BBrS3Tl4 (R3m, no. 160) by r²SCAN → conventional cell volume (hexagonal axes) 787.6 Å³, number of atoms in the cell 27, volume per atom 29.17 Å³
Al2NiRh (P4/mmm, no. 123) by PBEsol → unit cell volume (4 atoms) 49.88 Å³
FeInO4Zn (P21/c, no. 14) by r2SCAN+U → volume of the conventional unit cell (28 atoms) 332.4 Å³, volume per atom 11.87 Å³
Pd2ScY3 (Immm, no. 71) by r²SCAN → cell volume (12 atoms) 296.3 Å³
In2Ga3AlP6 (Pmm2) by PET-MAD-S 1.6 (machine-learned potential) → unit-cell volume 264.2 Å³, number of formula units Z 1
O8W3 (Pbam, no. 55) by r2SCAN+U+rVV10 → unit cell volume (44 atoms) 555.7 Å³
HfSnTi (P4/nmm, no. 129) by r²SCAN → cell volume (6 atoms) 123.5 Å³
Pt4Se7Te (Cm, no. 8) by optB88-vdW (remark: doubtful: it relaxed to a cell whose proportions differ from the given one's by over 8%) → volume of the unit cell 548.6 Å³, number of formula units Z 2
beta-manganese monoboride by PBEsol → cell volume 64.72 Å³, number of atoms in the cell 8, volume per atom 8.090 Å³
Cs3BrCl2 (P-3m1) by PBE → unit cell volume 233.0 Å³, number of formula units Z 1
AlGeIn (P63/mmc, no. 194) by PET-OMat-S (machine-learned potential) → conventional cell volume 142.0 Å³, number of atoms in the cell 6
BaCaSi2O6 (P4/mmm) by r²SCAN → unit-cell volume (10 atoms) 100.1 Å³
As3Ga6PSb2 (Pmm2, no. 25) by LDA → unit-cell volume 281.4 Å³, number of atoms in the cell 12, volume per atom 23.45 Å³
Hf2N5Sc2Zr (I4/mmm, no. 139) by r²SCAN → unit cell volume 231.4 Å³, number of formula units Z 2, volume per atom 11.57 Å³
BiRaRb (P63/mmc, no. 194) by r2SCAN+rVV10 → volume of the unit cell (6 atoms) 264.4 Å³, volume per atom 44.06 Å³
germanium-II by MS2 → conventional cell volume 72.61 Å³, number of atoms in the cell 4
CaCl6Mn (R-3, no. 148) by SCAN+rVV10 → volume of the conventional unit cell (hexagonal axes, Z = 3) 557.0 Å³
Ag3Pt4Zn (I4/mmm, no. 139) by r²SCAN → cell volume V (16 atoms) 250.9 Å³
Ag5AuSn2 (Pm, no. 6) by PBEsol → unit cell volume 145.7 Å³, number of formula units Z 1
L21 FeRu2Si by SevenNet-l3i5 (machine-learned potential) → unit cell volume 207.0 Å³, number of formula units Z 4
LaMgY (I4mm, no. 107) by PET-MAD-S 1.6 (machine-learned potential) → volume of the conventional unit cell 754.6 Å³, number of formula units Z 8
WSeS (P-6m2) by PBE+D3(BJ) → unit-cell volume 223.3 Å³, number of formula units Z 4
BaRbSb (P63/mmc, no. 194) by HSEsol → cell volume V (6 atoms) 233.5 Å³
SbTe3Tl3 (R3m, no. 160) by PBEsol (remark: doubtful) → volume of the unit cell (hexagonal axes, 21 atoms) 693.1 Å³, volume per atom 33.01 Å³